* hexagonal Y3RhGa3Sn2(10-10) (P-62m), 12.4 Å film: LDA vacuum work function 3.27 eV
* cubic CoNiZnSn (F-43m): r²SCAN number of electrons in occupied 5s states per Sn atom 1.5, occupied Sn 5s band center relative to the Fermi level -8.90 eV, number of electrons in occupied 5p states per Sn atom 3.4, occupied Sn 5p band center relative to the Fermi level -4.46 eV
* orthorhombic Ag2In8Ga3 (Cmmm): r²SCAN cell volume per atom 24.0 A^3/atom
* trigonal CsIn3Br8 (P-3m1): r2SCAN+rVV10 shifted to the HSE06 gap ordinary index no at 589 nm (E ⊥ c) 1.83, refractive index for 589 nm light polarised parallel to the c-axis 1.94
* Mg2CdZn2O5 (R-3m), -0.75% uniaxial strain along [1-100]: HSE06 theoretical direct band gap 3.165 eV
* Al2In2AsSb3 (C2): LDA (remark: doubtful: it includes the strain energy of another functional's geometry) E_form -0.15 eV/atom
* rhombohedral Zn2FeRh3O8 (R-3m): r2SCAN + SOC anisotropy constant K 0.33 MJ/m³, MAE 0.31 meV per magnetic atom
* rhombohedral PrPaC2(10-17) (R-3m): r²SCAN surface energy 1.21 J/m^2
* hexagonal LaAuSn (P6_3mc), -1% biaxial strain in the (0001) plane: GGA-PBEsol cell volume per atom 25.1 A^3/atom
* orthorhombic Ag2HgSiO4 (Fmm2), holes: HSE06 + SOC Seebeck coefficient S at T = 900 K and doping concentration 1e+18 cm⁻³ 541 uV/K, Seebeck coefficient S at T = 900 K and doping concentration 1e+19 cm⁻³ 594 uV/K, Seebeck coefficient S at T = 900 K and doping concentration 1e+20 cm⁻³ 400 uV/K, Seebeck coefficient S at T = 900 K and doping concentration 1e+21 cm⁻³ 208 uV/K
* tetragonal La2AgAl (P4/mmm): r²SCAN absorption cross section per particle volume (C_abs/V) for a small sphere immersed in water, 400 to 700 nm 19 μm²/μm³, absorption cross section per particle volume (C_abs/V) for a small sphere immersed in water, 700 to 1350 nm 4.1 μm²/μm³
* tetragonal HfTiO4 (I4_1/a), holes: r2SCAN + SOC peak thermoelectric power factor per relaxation time at 300 K 15 ×10¹⁰ W/(m K² s), peak thermoelectric power factor per relaxation time at 600 K 36 ×10¹⁰ W/(m K² s), peak thermoelectric power factor per relaxation time at 900 K 43 ×10¹⁰ W/(m K² s)
* tetragonal InBi (P4/nmm), holes: HSE06 + SOC peak thermoelectric power factor per relaxation time at 300 K 8.3 ×10¹⁰ W/(m K² s), peak thermoelectric power factor per relaxation time at 600 K 25 ×10¹⁰ W/(m K² s), peak thermoelectric power factor per relaxation time at 900 K 49 ×10¹⁰ W/(m K² s)
* trigonal CsPbPuI6 (P312): r2SCAN+U magnitude of the spin contribution to the plutonium magnetic moment in the presence of SOC 4.76 μ_B, net μ_spin (SOC) 4.86 μB per formula unit
* orthorhombic TiNb2VN4 (Pmm2): r²SCAN intrinsic resistivity at 300 K 38.9 μΩ cm
* hexagonal Na4Pt3 (P6/mmm): r²SCAN plasma energy 4.98 eV, root mean square (RMS) electron velocity on the Fermi surface 7.86 ×10⁵ m/s, bulk resistivity × electron mean free path 17.4 ×10⁻¹⁶ Ω m², lowest free-carrier plasma energy 3.68 eV, ωp,max 5.52 eV, ρ × λ (best axis) 15.0 ×10⁻¹⁶ Ω m²
* tetragonal YPdAgSi2 (I-4m2): r²SCAN cell volume per atom 17.6 A^3/atom
* orthorhombic MoPtPd (Imm2): r²SCAN cell volume per atom 15.0 A^3/atom
* hexagonal Hf4GeC2As (P-6m2): r²SCAN main component Vzz of the EFG tensor at Ge -20.9 ×10²¹ V/m², asymmetry parameter η of the Ge EFG tensor 0.00, absolute value of the nuclear quadrupole coupling constant of germanium 99.2 MHz, highest zero-field quadrupole resonance frequency of the Ge nuclei 16.5 MHz, main component Vzz of the EFG tensor at C 0.10 ×10²¹ V/m², asymmetry parameter η of the C EFG tensor 0.00
* tetragonal ZrNi15Zn4 (P4/mmm): r²SCAN density of states at the Fermi energy 0.61 per eV per atom
* Ca2WSeO8 (I-4): GGA-PBEsol GH 37.21 GPa, VRH Young's modulus 97.61 GPa, max. Γ phonon freq. (computed cell) 907.1 cm⁻¹, enthalpy of mixing ΔH_mix from the I41/a end members CaWO4 and CaSeO4 -3.297 meV atom⁻¹, isotropic Poisson ratio (VRH) 0.312, aggregate compressional wave velocity VP 5.127 km/s
* tetragonal Li2InGaSe4 (I-4): HSE06 theoretical Eg 2.85 eV
* cubic Sc12Cu6Ga (Im-3): r²SCAN optical reflectivity R at 450 nm 51 %, optical reflectivity R at 550 nm 58 %, optical reflectivity R at 633 nm 60 %, optical reflectivity R at 650 nm 61 %
* tetragonal AgZn2GaSe4(102) (I-42m): r²SCAN surface energy 0.39 J/m^2
* Sn(110)/Ba2NF(10-14) stack: r2SCAN+rVV10 with HSE06 band edges (remark: this method failed a lab check: a barrier's change between two metals on one substrate) n-SBH 0.534 eV, p-SBH 1.31 eV
* tetragonal Cs2TlZn2F7 (I4/mmm): r²SCAN effective hole mass parallel to the ab plane 1.6 mₑ
* orthorhombic La3PAs2(001) (Immm), 12.9 Å film: HSEsol (remark: doubtful: the gap is so narrow that the bands may be crossed or inverted) theoretical Eg 0.07 eV
* monoclinic CoTeBr (C2/m), ultrathin sheet, 5 layers: rVV10 cleaving energy 0.42 J/m^2
* CaGa2SiN4 (I-42m): GGA-PBEsol θD from the mean sound velocity 564.2 K
* monoclinic Ag2In2TeS3 (C2): r2SCAN+rVV10 and r2SCAN Fröhlich polaron constant α of conduction electrons 0.297, e⁻ polaron binding energy 8.6 meV, effective mass of the electron polaron 0.12 mₑ, Fröhlich polaron coupling constant for holes 0.607, hole-polaron binding energy Eb 18 meV, average energy of the polar longitudinal-optic modes 29 meV
* rhombohedral CoSc7Cl12 (R-3): HSE06 + SOC (remark: The electrons are so heavy that they may hop rather than move in bands, which the calculation assumes) thermoelectric power of the undoped crystal parallel to the a axis at 600 K 523 uV/K, thermoelectric power of the undoped crystal parallel to the a axis at 900 K 379 uV/K, intrinsic Scc(600 K) 276 uV/K, intrinsic Scc(900 K) 188 uV/K
* monoclinic PdAu2 (C2/m), -1.2% uniaxial strain along [010]: r²SCAN average DOS within approximately ±0.2 eV of the Fermi level 0.330 states/eV per atom, uniaxial stress (tension positive) -0.685 GPa